| crystal | space group | theory | tantalum orbital moment m_orb for S ∥ c [Bohr magnetons] | rhodium orbital moment m_orb for S ∥ c [Bohr magnetons] | μ_orb of Ta (spins ∥ a) [Bohr magnetons] | μ_orb of Fe (spins ∥ a) [Bohr magnetons] |
|---|---|---|---|---|---|---|
| TaFe2Rh | P4/mmm, no. 123 | r²SCAN with spin–orbit coupling | -0.042 | 0.007 | -0.042 | 0.059 |